Computed values

Calculations on tetragonal BaAu₄Sb₄ (P4₂/n, #86) with r2SCAN+rVV10 yield an occupation n_5p per Ba atom of 6.0, an occupied Ba 5p band center relative to the Fermi level of -14.10 eV, an occupation n_5d per Au atom of 9.7, an occupied Au 5d band center relative to the Fermi level of -4.76 eV, an occupation n_5s per Sb atom of 1.8 and an occupied Sb 5s band center relative to the Fermi level of -9.30 eV. Calculations on triclinic Ti₃Nb₄V₂ (P1̄, #2) with r2SCAN meta-GGA yield an occupation n_3d per Ti atom of 2.9, an occupied Ti 3d band center relative to the Fermi level of -1.25 eV, an occupation n_4d per Nb atom of 4.4, an occupied Nb 4d band center relative to the Fermi level of -1.71 eV, an occupation n_3d per V atom of 3.8 and an occupied V 3d band center relative to the Fermi level of -1.36 eV. With r2SCAN+rVV10, we obtain for orthorhombic CsCu₂NbTe₄ (Pna2₁, #33) an occupation n_5s per Te atom of 1.8, an occupied Te 5s band centre relative to the VBM of -11.03 eV, an occupation n_5p per Te atom of 4.5 and an occupied Te 5p band centre relative to the VBM of -2.51 eV. With r2SCAN+U, we obtain for Hg3MoSe2F6 (P-1) an occupation n_2p per F atom of 5.6 and an occupied F 2p band centre relative to the VBM of -4.22 eV.